First-principles data

1. AuBrClINa4 (P2/m): r2SCAN meta-GGA electron band mass 0.35 m_e
2. RbTe (Pbam): r2SCAN meta-GGA electron band mass 0.93 m_e
3. rubidium iridium selenide RbIrSe2 (R-3m): HLE17 electron band mass 0.42 m_e
4. Cs2O6P2Sr (R-3m): r2SCAN meta-GGA electron band mass 0.58 m_e
5. magnesium sodium tin sulfide MgNa2SnS4 (I-4): DFT-LDA electron band mass 0.31 m_e
6. t-HfO2, -1.6% uniaxial strain along [110]: r2SCAN meta-GGA electron band mass 0.91 m_e
7. α-GeMg2O4: r2SCAN meta-GGA electron band mass 0.41 m_e
8. manganese aluminum bromide MnAlBr6 (C2/m): r2SCAN+U+rVV10 electron band mass 2.20 m_e
9. Ag2Br3HgI (Cm): r2SCAN+rVV10 electron band mass 0.32 m_e
10. indium gallium chromium selenide InGa2CrSe6 (C2/c): r2SCAN meta-GGA electron band mass 1.40 m_e
11. lanthanum yttrium sulfide LaYS3 (P21/m): r2SCAN meta-GGA electron band mass 0.52 m_e
12. cesium lithium copper fluoride Cs2LiCu3F12 (R-3m): r2SCAN meta-GGA electron band mass 16.00 m_e
13. AsMnO4 (Cc): r2SCAN+U electron band mass 2.00 m_e
14. strontium zirconium oxide Sr4Zr3O10 (Pbca): r2SCAN meta-GGA electron band mass 0.76 m_e
15. Na3PO2S2 (Pbca): r2SCAN meta-GGA electron band mass 0.49 m_e
16. CsFeO8S2 (P-3): r2SCAN+U electron band mass 9.20 m_e
17. bismuth cobalt oxide BiCo4O8 (C2/m): r2SCAN+U electron band mass 9.90 m_e
18. MgZn5Se6 (P3m1): GLLB-SC electron band mass 0.13 m_e
19. protactinium vanadium iodide PaVI6 (P-31m): r2SCAN+U+rVV10 electron band mass 12.00 m_e
20. lithium magnesium cadmium phosphide Li2MgCdP2 (P-4m2): sX-LDA electron band mass 0.31 m_e
21. BrN3Rb2 (P4/mbm): r2SCAN+rVV10 electron band mass 0.76 m_e
22. SrP2 (P21/c): r2SCAN meta-GGA electron band mass 0.56 m_e
23. B4CuLi6O10 (P-1): r2SCAN meta-GGA electron band mass 29.00 m_e
24. GeO8Sn3 (Immm): r2SCAN meta-GGA electron band mass 0.23 m_e